Simulation summary

r²SCAN+rVV10 predicts that MgGaAlTe4 (No. 82) (at 600 kelvin) has a median mean free path of heat carriers of 33 nm, a median speed of heat-carrying phonons of 1.8 km/s and a median relaxation time τ of the heat carriers of 18 ps. r2SCAN gives Na2PdH4 (No. 139) (at 300 kelvin) a median mean free path of heat carriers of 12 nm, a median speed of heat-carrying phonons of 2.2 km/s and a median relaxation time τ of the heat carriers of 5.5 ps. r²SCAN+rVV10 gives Ba4In2Te2Se5 (No. 127) (at 600 kelvin) a median mean free path of heat carriers of 9.5 nm, a median speed of heat-carrying phonons of 1.7 km/s and a median relaxation time τ of the heat carriers of 5.6 ps. r2SCAN gives CuAl2Cr3S8 (No. 160) (at 300 kelvin) a median mean free path of heat carriers of 200 nm, a median speed of heat-carrying phonons of 3.6 km/s and a median relaxation time τ of the heat carriers of 55 ps. r²SCAN+rVV10 predicts that BiSnBS4 (No. 4) (at 300 kelvin) has a median mean free path of heat carriers of 15 nm, a median speed of heat-carrying phonons of 1.6 km/s and a median relaxation time τ of the heat carriers of 8.3 ps. r2SCAN predicts that orthorhombic LiGaSe2 (at 600 kelvin) has a median mean free path of heat carriers of 57 nm, a median speed of heat-carrying phonons of 1.9 km/s and a median relaxation time τ of the heat carriers of 29 ps. r²SCAN+U gives Mg2MnHfO6 (R3) (at 300 K) a median mean free path of heat carriers of 85 nm, a median speed of heat-carrying phonons of 3.8 km/s and a median relaxation time τ of the heat carriers of 17 ps. r²SCAN+rVV10 gives ordered Mg0.25Cd0.75Te (No. 121) (at 300 kelvin) a median mean free path of heat carriers of 170 nm, a median speed of heat-carrying phonons of 1.6 km/s and a median relaxation time τ of the heat carriers of 93 ps. r²SCAN+rVV10 predicts that BiAuO3 (Pnma) (at 300 K) has a median mean free path of heat carriers of 33 nm, a median speed of heat-carrying phonons of 1.9 km/s and a median relaxation time τ of the heat carriers of 16 ps. r²SCAN+U gives MgCoCr4O8 (F-43m) (at 300 K) a median mean free path of heat carriers of 250 nm, a median speed of heat-carrying phonons of 4.1 km/s and a median relaxation time τ of the heat carriers of 50 ps. r²SCAN+U predicts that MgMnSi2O6 (No. 15) (at 600 kelvin) has a median mean free path of heat carriers of 3.4 nm, a median speed of heat-carrying phonons of 3.4 km/s and a median relaxation time τ of the heat carriers of 1.1 ps. r2SCAN predicts that ordered CuIn0.75Al0.25Se2 (No. 1) (at 300 kelvin) has a median mean free path of heat carriers of 270 nm, a median speed of heat-carrying phonons of 2.2 km/s and a median relaxation time τ of the heat carriers of 100 ps. r2SCAN gives ordered Mg0.4Cd0.2Zn0.4S (No. 119) (at 300 kelvin) a median mean free path of heat carriers of 95 nm, a median speed of heat-carrying phonons of 2.5 km/s and a median relaxation time τ of the heat carriers of 39 ps. r²SCAN+rVV10 predicts that delta-GaSe (P63mc) (at 600 K) has a median mean free path of heat carriers of 58 nm, a median speed of heat-carrying phonons of 2.1 km/s and a median relaxation time τ of the heat carriers of 22 ps. r2SCAN gives SrScO(AsO4) (No. 15) (at 600 kelvin) a median mean free path of heat carriers of 2.1 nm, a median speed of heat-carrying phonons of 3.0 km/s and a median relaxation time τ of the heat carriers of 0.83 ps. r2SCAN predicts that SrZnV2O7 (No. 14) (at 300 kelvin) has a median mean free path of heat carriers of 19 nm, a median speed of heat-carrying phonons of 2.8 km/s and a median relaxation time τ of the heat carriers of 5.6 ps. r2SCAN gives γ''-NbNi3 (I4/mmm) (at 600 K) a median mean free path of heat carriers of 8.9 nm, a median speed of heat-carrying phonons of 2.7 km/s and a median relaxation time τ of the heat carriers of 3.6 ps. r2SCAN gives AgCuIn2Sn2S8 (Imm2) (at 300 K) a median mean free path of heat carriers of 34 nm, a median speed of heat-carrying phonons of 2.2 km/s and a median relaxation time τ of the heat carriers of 11 ps. r2SCAN predicts that Ti5Si4 (No. 92) (at 300 kelvin) has a median mean free path of heat carriers of 54 nm, a median speed of heat-carrying phonons of 4.5 km/s and a median relaxation time τ of the heat carriers of 12 ps. r2SCAN gives Sr2Cu2ZrSe5 (No. 12) (at 300 kelvin) a median mean free path of heat carriers of 8.1 nm, a median speed of heat-carrying phonons of 1.9 km/s and a median relaxation time τ of the heat carriers of 3.9 ps. r²SCAN+rVV10 predicts that CsGa3S5 (No. 14) (at 300 kelvin) has a median mean free path of heat carriers of 28 nm, a median speed of heat-carrying phonons of 1.7 km/s and a median relaxation time τ of the heat carriers of 15 ps. r2SCAN predicts that Ba3Ca2Si2N6 (No. 15) (at 300 kelvin) has a median mean free path of heat carriers of 29 nm, a median speed of heat-carrying phonons of 2.4 km/s and a median relaxation time τ of the heat carriers of 11 ps. r2SCAN predicts that InAsO4 (No. 62) (at 300 kelvin) has a median mean free path of heat carriers of 43 nm, a median speed of heat-carrying phonons of 2.6 km/s and a median relaxation time τ of the heat carriers of 15 ps. r²SCAN+U gives PbFeP2O7 (No. 14) (at 600 kelvin) a median mean free path of heat carriers of 5.5 nm, a median speed of heat-carrying phonons of 1.9 km/s and a median relaxation time τ of the heat carriers of 2.8 ps. r²SCAN+rVV10 predicts that ZnSiP (No. 8) (at 600 kelvin) has a median mean free path of heat carriers of 11 nm, a median speed of heat-carrying phonons of 3.3 km/s and a median relaxation time τ of the heat carriers of 2.8 ps. r2SCAN predicts that zircon-type TaBO4 (at 600 kelvin) has a median mean free path of heat carriers of 65 nm, a median speed of heat-carrying phonons of 4.1 km/s and a median relaxation time τ of the heat carriers of 16 ps. r2SCAN predicts that Ti3NbN4 (Pm-3m) (at 600 K) has a median mean free path of heat carriers of 51 nm, a median speed of heat-carrying phonons of 4.3 km/s and a median relaxation time τ of the heat carriers of 9.6 ps. r2SCAN predicts that CaAl2O4 (No. 11) (at 300 kelvin) has a median mean free path of heat carriers of 41 nm, a median speed of heat-carrying phonons of 4.9 km/s and a median relaxation time τ of the heat carriers of 7.7 ps. r²SCAN+rVV10 gives rock-salt SrSe (Fm-3m) (at 300 K) a median mean free path of heat carriers of 46 nm, a median speed of heat-carrying phonons of 2.2 km/s and a median relaxation time τ of the heat carriers of 16 ps. r²SCAN+rVV10 predicts that YAlSe3 (No. 36) (at 300 kelvin) has a median mean free path of heat carriers of 53 nm, a median speed of heat-carrying phonons of 2.0 km/s and a median relaxation time τ of the heat carriers of 24 ps. r2SCAN gives MgGeN2 (I-42d) (at 300 K) a median mean free path of heat carriers of 190 nm, a median speed of heat-carrying phonons of 4.8 km/s and a median relaxation time τ of the heat carriers of 36 ps. r2SCAN gives Mg2Al4Si5O18 (Cccm) (at 600 K) a median mean free path of heat carriers of 33 nm, a median speed of heat-carrying phonons of 4.1 km/s and a median relaxation time τ of the heat carriers of 7.2 ps.